Calculated properties

Formula  Symmetry  Method  Remark  Result  lab value
OsKH2Cl8  P-1  r2SCAN+rVV10  -  energy above the hull (EAH) 12 meV/atom; cohesive energy per atom 3.02 eV per atom; volumetric mass density 3.12 g/cm3; E_form (SOC) -0.965 eV per atom  -
Fe4NiMgO8  R3m  r2SCAN+U  -  energy above the hull (EAH) 32 meV/atom; volumetric mass density 4.84 g/cm3  -
CeK2Sb2S6  C2/m  r2SCAN+rVV10  -  energy above the hull (EAH) 59 meV/atom; cohesive energy per atom 3.89 eV per atom; volumetric mass density 3.51 g/cm3; E_form (SOC) -1.138 eV per atom  -
heterosite ferric phosphate  -  r2SCAN+U  -  energy above the hull (EAH) 9 meV/atom; volumetric mass density 3.77 g/cm3  density 3.69 g/cm³ (η, crystal structure)
SnTlRbSe3  C2/m  r2SCAN+rVV10  -  energy above the hull (EAH) 46 meV/atom; cohesive energy per atom 3.19 eV per atom; volumetric mass density 5.27 g/cm3; E_form (SOC) -0.705 eV per atom  -
KSn3Cl7  C2/m  r2SCAN+rVV10  -  energy above the hull (EAH) 82 meV/atom; cohesive energy per atom 3.22 eV per atom; volumetric mass density 3.48 g/cm3; E_form (SOC) -1.343 eV per atom  -
C10H14ClNO3  P21  r2SCAN+rVV10  -  energy above the hull (EAH) 168 meV/atom; cohesive energy per atom 4.64 eV per atom; volumetric mass density 1.43 g/cm3  -
K2ReCl6 (potassium hexachlororhenate(IV))  P4/mnc  r2SCAN+rVV10  -  energy above the hull (EAH) 0.0 meV/atom; cohesive energy per atom 3.60 eV per atom; volumetric mass density 3.44 g/cm3; E_form (SOC) -1.627 eV per atom  K2ReCl6 (Fm-3m): density 3.34 g/cm³, formation enthalpy -1333 kJ/mol
CaBiO2Cl  P21/m  r2SCAN  -  energy above the hull (EAH) 0.0 meV/atom; cohesive energy per atom 4.50 eV per atom; volumetric mass density 5.31 g/cm3; E_form (SOC) -2.155 eV per atom  -
CeV3B4O12  R32  r2SCAN+U  -  energy above the hull (EAH) 19 meV/atom; volumetric mass density 4.27 g/cm3  -
Sc2TbLi3Se6  C2/m  r2SCAN  4f levels left out  energy above the hull (EAH) 7 meV/atom; volumetric mass density 4.77 g/cm3  -
Ru2YbO6  P-31m  r2SCAN  -  energy above the hull (EAH) 9 meV/atom; cohesive energy per atom 5.30 eV per atom; volumetric mass density 7.19 g/cm3; E_form (SOC) -1.790 eV per atom  -
Pt3CaO6  Cmmm  r2SCAN  -  energy above the hull (EAH) 0.0 meV/atom; cohesive energy per atom 4.86 eV per atom; volumetric mass density 10.08 g/cm3; E_form (SOC) -1.256 eV per atom  -
C32H28Cl2CuN4  P-1  r2SCAN+rVV10  -  energy above the hull (EAH) 186 meV/atom; cohesive energy per atom 5.10 eV per atom; volumetric mass density 1.56 g/cm3  -
TiAg2K2S4  C222  r2SCAN+rVV10  -  energy above the hull (EAH) 0.0 meV/atom; cohesive energy per atom 3.95 eV per atom; volumetric mass density 3.53 g/cm3  -
Ga2K2As2O  C2/m  r2SCAN  -  energy above the hull (EAH) 6 meV/atom; cohesive energy per atom 3.29 eV per atom; volumetric mass density 4.01 g/cm3  -
SnAl4O7  Pmn21  r2SCAN  -  energy above the hull (EAH) 110 meV/atom; cohesive energy per atom 6.01 eV per atom; volumetric mass density 3.46 g/cm3; E_form (SOC) -2.878 eV per atom  -
ordered In0.5Al0.5P  P-4m2  r2SCAN  -  energy above the hull (EAH) 14 meV/atom; cohesive energy per atom 3.74 eV per atom; volumetric mass density 3.68 g/cm3  -
TiCl3 (titanium(III) chloride)  C2/m  r2SCAN+U+rVV10  -  energy above the hull (EAH) 0.0 meV/atom; volumetric mass density 2.64 g/cm3  TiCl3 (phase not stated): density 2.6 g/cm³
MgMn2F6  P42/mnm  r2SCAN+U  -  energy above the hull (EAH) 6 meV/atom; volumetric mass density 3.70 g/cm3  -
SnIr2Ta2Si  Pm  r2SCAN  -  energy above the hull (EAH) 47 meV/atom; cohesive energy per atom 7.05 eV per atom; volumetric mass density 13.34 g/cm3; E_form (SOC) -0.709 eV per atom  -
NaSCN (sodium rhodanide)  Pnma  r2SCAN  -  energy above the hull (EAH) 60 meV/atom; cohesive energy per atom 4.56 eV per atom; volumetric mass density 1.79 g/cm3  density 1.73 g/cm³
Ce2CsBr7  Pnma  r2SCAN+U  -  energy above the hull (EAH) 0.0 meV/atom; volumetric mass density 4.31 g/cm3  -
BiPm3Tl4S8  R-3m  r2SCAN+rVV10  4f levels left out  energy above the hull (EAH) 0.0 meV/atom; volumetric mass density 6.57 g/cm3; E_form (SOC) -1.345 eV per atom  -